First-principles data

[DFT (PBEsol)] scandium niobate (ScNbO4) in P-4m2: volume of the unit cell = 62.43 Å³, number of atoms in the cell = 6
[HISS] BaAuP in I-4m2: volume of the unit cell (12 atoms) = 306.8 Å³, volume per atom = 25.56 Å³
[PET-OMAD-S (machine-learned potential)] GaCuS2 in P3m1: volume of the unit cell (Z = 1) = 66.61 Å³, volume per atom = 16.65 Å³
[r2SCAN+rVV10] ScAs2Te2 in R-3m: volume of the unit cell (hexagonal axes, 15 atoms) = 395.9 Å³
[PBE0+SOC] Ga5N2As3 in R3m: volume of the unit cell (hexagonal axes) = 538.7 Å³, number of formula units Z = 3
[SevenNet-0 (machine-learned potential)] NaAgTe in P4/nmm: volume of the unit cell = 158.8 Å³, number of atoms in the cell = 6
[optB88-vdW] CsKH2 in R3m: volume of the unit cell (hexagonal axes) = 321.2 Å³, number of atoms in the cell = 12
[rSCAN] Hf2LiIn in P4/mmm: volume of the unit cell = 78.28 Å³, number of formula units Z = 1
[DFT (PBEsol)] Ga2Al2BP5 in R3m: volume of the unit cell (hexagonal axes, 30 atoms) = 556.2 Å³
[r2SCAN+rVV10] Ra9Hg2Se9 in I4/mmm: volume of the unit cell = 4568 Å³, number of formula units Z = 6
[r2SCAN meta-GGA] CdHg2ZnS4 in Cm: volume of the unit cell = 385.3 Å³, number of atoms in the cell = 16
[PET-MAD-S 1.6+D3(BJ) (machine-learned potential)] CdHgSTe in P3m1: volume of the unit cell = 119.6 Å³, number of formula units Z = 1